DFT results

| Formula | Symmetry | Method | D(E_F) [per eV per atom] |
|---|---|---|---|
| RhCu2Zn | I-4m2 | r2SCAN | 0.35 |